C16H20CoN14 (P-1) by r2SCAN+rVV10 -> electron density of states mass 12 m_e, effective density of conduction states at 300 K 1e+21 per cm³, distance to the next conduction band of its spin 0.40 eV, distance to the conduction bottom of the other spin 0.40 eV, hole mass 27 m_e, hole density of states mass 11 m_e
NiP3O9 (P-1) by DFT-HSE06 -> calculated least direct gap 1.57 eV
BiSbO4 (Cm) by DFT-PBEsol (remark: doubtful) -> hole mass (harmonic mean over directions) 1.210 m_e
crystalline Ta3W/a-HfO2 stack by DFT-r2SCAN (remark: a learned potential made the glass) -> work function of the parted electrode 3.819 eV, unrelaxed work of separation 3.422 J/m²
La2CuInW4O16 (P1) by DFT-HSE06 -> calculated least direct gap 2.76 eV, calculated band gap with spin-orbit coupling 2.65 eV, density 6.95 g/cm³, energy above competing phases 74 meV/atom
Hf3Nb2Al3N (P63/mcm) by DFT-PBEsol -> shear modulus 86 GPa, Young's modulus 216 GPa
Sr6MgW4O18 (P1) by r2SCAN+U -> electron density of states mass 11 m_e, effective density of conduction states at 300 K 8.8e+20 per cm³, distance to the next conduction band of its spin 0.01 eV, distance to the conduction bottom of the other spin 0.01 eV, hole mass 31 m_e, hole density of states mass 8.5 m_e
CaZrGeO5 (P-1), Tm_Ca, in the growth limit that most favours this defect by r2SCAN with HSE06 band edges (remark: further charges may be stable) -> formation energy with Fermi level in mid gap 0.22 eV
W3Sr on amorphous HfO2 by DFT-r2SCAN (remark: a learned potential made the glass; this method failed a lab check: effective work function on HfO₂) -> effective work function 3.125 eV
Ta4AlC2As (P-6m2) by SCAN -> volume 14.0 Å³ per atom
cubic PbTiO3 (Pm-3m) by DFT-r2SCAN -> shear modulus 103 GPa, Young's modulus 263 GPa, Poisson ratio 0.27, density 8.26 g/cm³, hydrostatic bulk modulus 193 GPa, universal anisotropy index 0.02; vs experimental value: PbTiO3 (P4mm): Young's modulus = 81 GPa (298 K), density = 7.78 g/cm³ (ceramic); PbTiO3 (phase not stated): Poisson's ratio = 0.2 (approximate, ceramic with PbTiO3 main phase); PbTiO3 (tetragonal perovskite, P4mm): bulk modulus = 88 GPa (single crystal, Brillouin light scattering)
Ti3Nb2In2 (C2/m) by DFT-r2SCAN -> quadrupole coupling size (In) 96.1 MHz, highest NQR line (In) 16.0 MHz
AgCoIrF6 (P-31c) by r2SCAN+U -> rms displacement along one axis at 298 K (Ag) 0.123 Å, rms displacement along one axis at 298 K (Co) 0.120 Å, rms displacement along one axis at 298 K (Ir) 0.106 Å, rms displacement along one axis at 298 K (F) 0.145 Å
crystalline TaWN2/a-HfO2 stack, with 4.5 O/nm² at the interface by DFT-r2SCAN (remark: a learned potential made the glass) -> work function of the parted electrode 6.036 eV
Pd4Ag2Au3 (C2/m) by DFT-r2SCAN (remark: metallic, and in good metals electrons carry most of the heat) -> bulk over shear modulus 3.68, longitudinal sound speed 3.87 km/s, transverse sound speed 1.73 km/s, mean sound speed 1.95 km/s, Debye temperature 229 K, minimum lattice thermal conductivity 0.64 W/(m K)
Pt7AlSn2 (I4/mmm) by DFT-r2SCAN -> shear modulus 56.5 GPa, Young's modulus 154 GPa, Poisson ratio 0.36, density 15.5 g/cm³, hydrostatic bulk modulus 188 GPa, universal anisotropy index 0.74
CaCrTeO6 (P-31c) by DFT-r2SCAN -> electron effective mass 39.00 electron masses
Sc5RhIn4 (P4/mmm) by DFT-r2SCAN -> volume 21.2 Å³ per atom
CdNi2Ga (P4/mmm) by DFT-PBEsol -> lowest optical phonon at the zone centre (negative if imaginary) 110.8 cm⁻¹, resistivity from phonons at 300 K (in the basal plane) 8.309 μΩ cm, resistivity from phonons at 300 K (along c) 7.774 μΩ cm, electron-phonon coupling constant λ 0.270, electrons' mean free path at 300 K 11.66 nm
HfTiCu (P4/nmm), (100) surface, 7.6 Å film by r2SCAN+D3(BJ)-ATM -> surface energy 2.47 J/m²
CuAl2O4 (Cm) by DFT-r2SCAN -> calculated whole band gap of the insulating spin 3.70 eV
C20H18FeO (P21) by r2SCAN with spin–orbit coupling -> valence spin splitting 6 meV, conduction spin splitting 0.00 meV
MnN2F4 (C2/m) by DFT-HSE06 -> sizes of the largest moments within atomic spheres (Mn) 2.41 μB
Ti3GaC (Pm-3m) by r2SCAN-L -> volume 14.3 Å³ per atom